{"compound": "KBe2H5", "space_group": "P6mm, No. 183", "method": "HSE06", "unit cell volume [Å³]": 86.88, "number of atoms in the cell": 8}
{"compound": "Mg14MnZn", "space_group": "Amm2, No. 38", "method": "r2SCAN", "cell volume (Z = 2) [Å³]": 682.2}
{"compound": "CuAl2Se4", "space_group": "R-3m, No. 166", "method": "r2SCAN+D3(BJ)", "conventional cell volume (hexagonal axes) [Å³]": 472.3, "number of formula units Z": 3}
{"compound": "RbInI2", "space_group": "C2/c, No. 15", "method": "PET-OMat-S (machine-learned potential)", "unit-cell volume [Å³]": 775.4, "number of formula units Z": 4}
{"compound": "Sc3SiN2", "space_group": "P6_3/mmc, No. 194", "method": "PBEsol", "unit-cell volume [Å³]": 161.8, "number of formula units Z": 2}
{"compound": "SrSnF4", "space_group": "P4/nmm", "method": "r2SCAN+rVV10", "conventional cell volume [Å³]": 183.8, "number of formula units Z": 2}
{"compound": "MnFeCo3Ni3", "space_group": "Cccm, No. 66", "method": "SevenNet-l3i5 (machine-learned potential)", "volume of the conventional unit cell [Å³]": 349.0, "number of atoms in the cell": 32}
{"compound": "Sn2C9Si", "space_group": "P3m1, No. 156", "method": "r2SCAN", "volume of the unit cell (12 atoms) [Å³]": 117.5, "volume per atom [Å³]": 9.789}
{"compound": "LaScVAsO8", "space_group": "I-4m2, No. 119", "method": "HSE06", "cell volume V (24 atoms) [Å³]": 321.4}
{"compound": "Zn3SSe2", "space_group": "P3m1, No. 156", "method": "Stillinger-Weber (force field)", "unit cell volume (Z = 1) [Å³]": 131.1, "volume per atom [Å³]": 21.85}
{"compound": "SbP2", "space_group": "P2_1/m, No. 11", "method": "PBE+D3(BJ)", "unit cell volume [Å³]": 118.0, "number of atoms in the cell": 6}
{"compound": "Ti2NbNi3Cu3Al3", "space_group": "Imm2", "method": "MACE-MPA-0 (machine-learned potential)", "unit cell volume [Å³]": 321.4, "number of formula units Z": 2, "volume per atom [Å³]": 13.39}
{"compound": "AgAlSeS", "space_group": "I212121", "method": "PBEsol+D3", "unit cell volume [Å³]": 352.3, "number of atoms in the cell": 16}
{"compound": "B2 ScAu", "method": "revPBE", "conventional cell volume (2 atoms) [Å³]": 40.34}
{"compound": "MnTi2P2O10", "space_group": "Fdd2, No. 43", "method": "PBE+U", "unit cell volume (Z = 8) [Å³]": 1372}
{"compound": "Rb2Na2Cd2Te3Se", "space_group": "Pm, No. 6", "method": "vdW-DF-cx", "unit cell volume [Å³]": 342.3, "number of formula units Z": 1}